Simulation summary

Compound	Space group	Case	Functional	Remark	Result
trifluorosulfonium tetrafluoroborate ((SF₃)(BF₄))	P2₁2₁2₁	-	r2SCAN+rVV10	-	magnetization M 0.0 μB/atom
PtO₂N₂	R3̄m	substitutional F on the O site, in equilibrium with the host's decomposition products	r2SCAN+rVV10 with HSE06 band edges	-	defect formation energy of the +1 charge state for EF at the valence band edge -0.33 eV; defect formation energy of the 0 charge state for EF at the valence band edge 1.08 eV; defect formation energy of the -1 charge state for EF at the valence band edge 3.69 eV
La₂O₂(O₂)	C2/m	-	r2SCAN meta-GGA	-	splitting of the top two valence bands 0.29 eV
CaCuSF	P4/nmm	Cu-on-Ca antisite defect, at the allowed chemical potentials that minimize its formation energy	r2SCAN with HSE06 band edges	-	defect formation energy of the -3 charge state for EF at the valence band edge 8.47 eV
cobalt(II) tantalate (CoTa₂O₆)	P321	-	r2SCAN+U	-	energy above the convex hull 12 meV per atom; calculated density 8.58 g/cm^3; spin-orbit-corrected formation energy per atom -2.799 eV/atom
LiNb8O9	Pmmm	-	r2SCAN meta-GGA	-	theoretical energy gap 0.0 eV
NiZr metallic glass (atomic ratio Ni:Zr = 63:37)	-	-	r2SCAN meta-GGA	a learned potential made the glass	mass density (ρ) 7.96 g/cm^3
VCrPt₄	Pmmm	+3% strain along [010], no Poisson relaxation	GGA-PBEsol	-	lowest q = 0 optical phonon frequency ν_opt (minus sign if imaginary) 67.30 cm^-1
tetragonal thallium indium selenide	I4/mcm	electrons in the conduction band	HSE06 + spin-orbit coupling	-	600 K Seebeck coefficient when doped to 1e+18 carriers per cubic centimeter -484 μV/K; 600 K Seebeck coefficient when doped to 1e+19 carriers per cubic centimeter -290 μV/K; 600 K Seebeck coefficient when doped to 1e+20 carriers per cubic centimeter -128 μV/K
Ba₄SrO₅	I4/m	substitutional vanadium on the Sr site	r2SCAN with HSE06 band edges	further charges may be stable	zero-phonon line for electron capture in charge state +3 2.23 eV; lattice reorganization energy λ (e⁻ capture, initial q = +3) 2.13 eV; mean phonon energy ħω for electron capture at q = +3 33 meV; lower bound on the HR factor for electron capture at charge +3 64.5; classical energy barrier to non-radiative electron capture by the defect in charge state +3 0.00 eV
Rb₁₂NpO₇	R3̄	-	HSE06 hybrid DFT	-	theoretical energy gap 0.0 eV
Mg₂TiRh₅B₂	P4/mbm	-	r2SCAN meta-GGA	-	K0 201 GPa
C₁₈H₁₀Cl₂N₂O₄	P2₁/c	-	r2SCAN+rVV10 shifted to the HSE06 gap	-	long-wavelength index of refraction 2.06; electronic contribution to the dielectric constant 4.23; index of refraction at 589 nm 2.27; birefringence in the long-wavelength limit 0.492; 589 nm birefringence 0.634; direct absorption onset at α = 1 μm⁻¹ 1.97 eV
SrLa₃P₄	P2/c	-	r2SCAN+rVV10	-	average Bader volume per Sr atom 19.3 Å^3; average Bader volume per La atom 22.5 Å^3; average Bader volume per P atom 34.4 Å^3
Sr₂AuN	R3m	-	r2SCAN meta-GGA	-	occupation n_5d per Au atom 9.9; centre of gravity of the occupied Au 5d states with respect to the top of the valence band -3.38 eV; occupation n_2p per N atom 4.8; centre of gravity of the occupied N 2p states with respect to the top of the valence band -0.32 eV
K2CuAs	Cmcm	-	r2SCAN+rVV10	-	mean on-site interatomic force constant (IFC) for K 30 N/m; mean on-site interatomic force constant (IFC) for Cu 82 N/m; mean on-site interatomic force constant (IFC) for As 106 N/m